- orthorhombic NiCe₂B₁₀ (Pbam): r2SCAN distance to the convex hull 0.0 meV/atom, cohesive energy Ec 6.35 eV atom⁻¹, electronic density of states at the Fermi level N(EF) 0.46 per eV per atom, band value of the electronic specific heat coefficient 14.0 mJ/(mol K²), density 5.70 g/cm^3
- monoclinic AuAg₆S₄ (Cm): r2SCAN distance to the convex hull 58 meV/atom, cohesive energy Ec 3.02 eV atom⁻¹, electronic density of states at the Fermi level N(EF) 0.57 per eV per atom, band value of the electronic specific heat coefficient 14.9 mJ/(mol K²), density 7.21 g/cm^3, formation enthalpy with spin-orbit coupling -0.068 eV atom⁻¹
- hexagonal Ga₂Co₃Ho (P6/mmm): r2SCAN distance to the convex hull 46 meV/atom, electronic density of states at the Fermi level N(EF) 0.55 per eV per atom, band value of the electronic specific heat coefficient 7.74 mJ/(mol K²), density 9.11 g/cm^3, net magnetisation without the 4f contribution 0.00 μB per formula unit
- monoclinic PdCoO₄ (P2₁/c): r²SCAN+U distance to the convex hull 99 meV/atom, electronic density of states at the Fermi level N(EF) 0.49 per eV per atom, band value of the electronic specific heat coefficient 6.84 mJ/(mol K²), density 6.71 g/cm^3
- Mg2RuSn (P63/mmc): r2SCAN distance to the convex hull 32 meV/atom, cohesive energy Ec 3.42 eV atom⁻¹, electronic density of states at the Fermi level N(EF) 0.53 per eV per atom, band value of the electronic specific heat coefficient 5.00 mJ/(mol K²), density 5.77 g/cm^3, formation enthalpy with spin-orbit coupling -0.178 eV atom⁻¹
- tetragonal IrNi₂Si (P4/mmm): r2SCAN distance to the convex hull 51 meV/atom, cohesive energy Ec 5.66 eV atom⁻¹, electronic density of states at the Fermi level N(EF) 0.42 per eV per atom, band value of the electronic specific heat coefficient 4.00 mJ/(mol K²), density 12.02 g/cm^3, formation enthalpy with spin-orbit coupling -0.384 eV atom⁻¹
- monoclinic Rh₅Ni₂V₅ (C2/m): r2SCAN distance to the convex hull 78 meV/atom, cohesive energy Ec 5.30 eV atom⁻¹, electronic density of states at the Fermi level N(EF) 0.55 per eV per atom, band value of the electronic specific heat coefficient 15.5 mJ/(mol K²), density 9.50 g/cm^3
- Cs6SCl2 (Pnnm): r²SCAN+rVV10 distance to the convex hull 83 meV/atom, cohesive energy Ec 2.54 eV atom⁻¹, electronic density of states at the Fermi level N(EF) 0.14 per eV per atom, band value of the electronic specific heat coefficient 2.97 mJ/(mol K²), density 2.81 g/cm^3
- rhombohedral Y₈C₃O (R-3m): r²SCAN+rVV10 distance to the convex hull 29 meV/atom, cohesive energy Ec 5.91 eV atom⁻¹, electronic density of states at the Fermi level N(EF) 0.57 per eV per atom, band value of the electronic specific heat coefficient 16.1 mJ/(mol K²), density 4.80 g/cm^3
- tetragonal InPd₁₂Sb₃ (P4/mmm): r2SCAN distance to the convex hull 35 meV/atom, cohesive energy Ec 4.11 eV atom⁻¹, electronic density of states at the Fermi level N(EF) 0.47 per eV per atom, band value of the electronic specific heat coefficient 17.6 mJ/(mol K²), density 11.28 g/cm^3, formation enthalpy with spin-orbit coupling -0.404 eV atom⁻¹
- orthorhombic PuRb₂CsBr₅ (Immm): r²SCAN+rVV10 distance to the convex hull 58 meV/atom, cohesive energy Ec 3.40 eV atom⁻¹, electronic density of states at the Fermi level N(EF) 0.12 per eV per atom, band value of the electronic specific heat coefficient 2.61 mJ/(mol K²), density 4.19 g/cm^3, formation enthalpy with spin-orbit coupling -1.854 eV atom⁻¹
- orthorhombic AuPtLa₂Ge₄ (Amm2): r2SCAN distance to the convex hull 11 meV/atom, cohesive energy Ec 4.92 eV atom⁻¹, electronic density of states at the Fermi level N(EF) 0.35 per eV per atom, band value of the electronic specific heat coefficient 6.56 mJ/(mol K²), density 9.18 g/cm^3, formation enthalpy with spin-orbit coupling -0.866 eV atom⁻¹
- orthorhombic PtNiTa (Ama2): r2SCAN distance to the convex hull 1 meV/atom, cohesive energy Ec 6.68 eV atom⁻¹, electronic density of states at the Fermi level N(EF) 0.38 per eV per atom, band value of the electronic specific heat coefficient 2.70 mJ/(mol K²), density 16.51 g/cm^3, formation enthalpy with spin-orbit coupling -0.587 eV atom⁻¹
- tetragonal Au₆CuMn₂ (P4₂/mnm): r2SCAN distance to the convex hull 10 meV/atom, cohesive energy Ec 3.64 eV atom⁻¹, electronic density of states at the Fermi level N(EF) 0.31 per eV per atom, band value of the electronic specific heat coefficient 6.57 mJ/(mol K²), density 15.33 g/cm^3, formation enthalpy with spin-orbit coupling -0.218 eV atom⁻¹
- Y6In2Al (P-62m): r2SCAN distance to the convex hull 8 meV/atom, cohesive energy Ec 4.12 eV atom⁻¹, electronic density of states at the Fermi level N(EF) 0.65 per eV per atom, band value of the electronic specific heat coefficient 13.86 mJ/(mol K²), density 5.03 g/cm^3
- monoclinic Co₃La₄C₅ (C2/m): r2SCAN distance to the convex hull 45 meV/atom, cohesive energy Ec 5.89 eV atom⁻¹, electronic density of states at the Fermi level N(EF) 0.49 per eV per atom, band value of the electronic specific heat coefficient 13.8 mJ/(mol K²), density 6.46 g/cm^3
- Ru2VSi (Fm-3m): r2SCAN distance to the convex hull 0.0 meV/atom, cohesive energy Ec 6.13 eV atom⁻¹, electronic density of states at the Fermi level N(EF) 0.51 per eV per atom, band value of the electronic specific heat coefficient 4.84 mJ/(mol K²), density 9.11 g/cm^3
- Mg8Ir2In (C2/m): r2SCAN distance to the convex hull 85 meV/atom, cohesive energy Ec 2.97 eV atom⁻¹, electronic density of states at the Fermi level N(EF) 0.31 per eV per atom, band value of the electronic specific heat coefficient 7.9 mJ/(mol K²), density 5.00 g/cm^3, formation enthalpy with spin-orbit coupling -0.193 eV atom⁻¹
- tetragonal Bi₄Ba₂Sb (I4/mmm): r²SCAN+rVV10 distance to the convex hull 140 meV/atom, cohesive energy Ec 3.07 eV atom⁻¹, electronic density of states at the Fermi level N(EF) 0.62 per eV per atom, band value of the electronic specific heat coefficient 10.22 mJ/(mol K²), density 8.04 g/cm^3, formation enthalpy with spin-orbit coupling -0.607 eV atom⁻¹
- Sr2Rh4SnGe3 (P-4m2): r2SCAN distance to the convex hull 76 meV/atom, cohesive energy Ec 4.76 eV atom⁻¹, electronic density of states at the Fermi level N(EF) 0.46 per eV per atom, band value of the electronic specific heat coefficient 10.8 mJ/(mol K²), density 7.87 g/cm^3, formation enthalpy with spin-orbit coupling -0.729 eV atom⁻¹
- orthorhombic FeNb₃N (Cmcm): r2SCAN distance to the convex hull 78 meV/atom, cohesive energy Ec 6.32 eV atom⁻¹, electronic density of states at the Fermi level N(EF) 0.67 per eV per atom, band value of the electronic specific heat coefficient 7.90 mJ/(mol K²), density 8.26 g/cm^3
- tetragonal Sn₂BaSb₂ (I4/mmm): r²SCAN+rVV10 distance to the convex hull 91 meV/atom, cohesive energy Ec 3.40 eV atom⁻¹, electronic density of states at the Fermi level N(EF) 0.50 per eV per atom, band value of the electronic specific heat coefficient 5.95 mJ/(mol K²), density 6.26 g/cm^3, formation enthalpy with spin-orbit coupling -0.455 eV atom⁻¹
- tetragonal InZnNi₆ (P4/mmm): r2SCAN distance to the convex hull 59 meV/atom, cohesive energy Ec 4.03 eV atom⁻¹, electronic density of states at the Fermi level N(EF) 0.63 per eV per atom, band value of the electronic specific heat coefficient 11.92 mJ/(mol K²), density 9.32 g/cm^3
- trigonal AlPt₃Mg₂ (P-3m1): r2SCAN distance to the convex hull 43 meV/atom, cohesive energy Ec 4.96 eV atom⁻¹, electronic density of states at the Fermi level N(EF) 0.37 per eV per atom, band value of the electronic specific heat coefficient 5.16 mJ/(mol K²), density 12.17 g/cm^3, formation enthalpy with spin-orbit coupling -0.913 eV atom⁻¹
- hexagonal Ni₁₂Li₂P₇ (P-6): r2SCAN distance to the convex hull 0.0 meV/atom, cohesive energy Ec 4.55 eV atom⁻¹, electronic density of states at the Fermi level N(EF) 0.52 per eV per atom, band value of the electronic specific heat coefficient 26.0 mJ/(mol K²), density 6.39 g/cm^3
- Sc2NiIr (P4/mmm): r2SCAN distance to the convex hull 30 meV/atom, cohesive energy Ec 5.75 eV atom⁻¹, electronic density of states at the Fermi level N(EF) 0.52 per eV per atom, band value of the electronic specific heat coefficient 4.92 mJ/(mol K²), density 8.77 g/cm^3, formation enthalpy with spin-orbit coupling -0.787 eV atom⁻¹
- orthorhombic CuAl₂ (copper dialuminide) (Pnma): r2SCAN distance to the convex hull 115 meV/atom, cohesive energy Ec 3.79 eV atom⁻¹, electronic density of states at the Fermi level N(EF) 0.27 per eV per atom, band value of the electronic specific heat coefficient 1.92 mJ/(mol K²), density 4.46 g/cm^3 [expt.: CuAl2 (θ, I4/mcm): density = 4.36 g/cm³]
- orthorhombic PtIrCa₂Ge₄ (Amm2): r2SCAN distance to the convex hull 64 meV/atom, cohesive energy Ec 4.73 eV atom⁻¹, electronic density of states at the Fermi level N(EF) 0.35 per eV per atom, band value of the electronic specific heat coefficient 6.64 mJ/(mol K²), density 8.16 g/cm^3, formation enthalpy with spin-orbit coupling -0.660 eV atom⁻¹
- rhombohedral CoMn₃Si₄ (R3): r2SCAN distance to the convex hull 44 meV/atom, cohesive energy Ec 4.47 eV atom⁻¹, electronic density of states at the Fermi level N(EF) 0.37 per eV per atom, band value of the electronic specific heat coefficient 6.88 mJ/(mol K²), density 6.07 g/cm^3
- CuMnFeTe3 (P21/m): r²SCAN+rVV10 distance to the convex hull 45 meV/atom, cohesive energy Ec 3.57 eV atom⁻¹, electronic density of states at the Fermi level N(EF) 0.34 per eV per atom, band value of the electronic specific heat coefficient 4.86 mJ/(mol K²), density 6.40 g/cm^3, formation enthalpy with spin-orbit coupling -0.229 eV atom⁻¹
- tetragonal GaIr₂CaGe (P4/nmm): r2SCAN distance to the convex hull 0.0 meV/atom, cohesive energy Ec 5.34 eV atom⁻¹, electronic density of states at the Fermi level N(EF) 0.35 per eV per atom, band value of the electronic specific heat coefficient 4.10 mJ/(mol K²), density 10.51 g/cm^3, formation enthalpy with spin-orbit coupling -0.709 eV atom⁻¹
- rhombohedral Co₁₀Fe₄CrGe₅ (R-3m): r2SCAN distance to the convex hull 0.0 meV/atom, cohesive energy Ec 4.63 eV atom⁻¹, electronic density of states at the Fermi level N(EF) 0.20 per eV per atom, band value of the electronic specific heat coefficient 9.6 mJ/(mol K²), density 8.82 g/cm^3